DFT (LDA) run on Co-Pb compound Co11Pb5 (Pm-3m) (remark: another spin order may be lower) finished: magnetic moment = 12.82 μB/formula unit
DFT (LDA) run on manganese cobalt germanide (Mn2CoGe) (P4/mmm) finished: net moment per formula unit = 5.51 μB
r2SCAN+U+rVV10 run on silver manganese chloride (Ag2MnCl4) (P-42m) finished: net moment per formula unit = 0.00 μB
DFT-PBEsol run on iron(III) telluride (P-31c) (remark: another spin order may be lower) finished: net magnetic moment = 2.04 μB/formula unit
DFT-PBEsol run on Ta-Cu-Co compound TaCuCo4 (F-43m) finished: total magnetic moment per formula unit = 2.72 μ_B
rVV10 run on CoGe2I6 (C2/m) (remark: another spin order may be lower) finished: total spin moment per formula unit = 3.00 μB
PBE+D3(BJ) run on bismuth vanadium selenide (BiVSe4) (Cm) finished: total magnetization = 0.23 μB per formula unit
DFT-r2SCAN run on chromium rhodium nitride (Cr3RhN) (Pm-3m) finished: total magnetic moment per formula unit = 0.00 μ_B